DFT results

BiScO4(101) surface [P2/c] by r2SCAN+rVV10 (remark: about 1.3 eV less on a face of like energy) → surface electron affinity χ from a semilocal functional 5.52 eV, surface ionisation potential from a semi-local functional 7.09 eV
ferberite (FeWO4), (010) surface by r2SCAN+rVV10 → surface electron affinity χ from a semilocal functional 4.16 eV, surface ionisation potential from a semi-local functional 4.46 eV
HgTl2O [R3m], (0001) surface by r2SCAN+rVV10 → surface electron affinity χ from a semilocal functional 4.37 eV, surface ionisation potential from a semi-local functional 4.95 eV
dolomite-type CaSn(BO3)2(01-12) surface by DFT-r2SCAN (remark: about 0.9 eV less on a face of like energy) → surface electron affinity χ from a semilocal functional 3.26 eV, surface ionisation potential from a semi-local functional 8.01 eV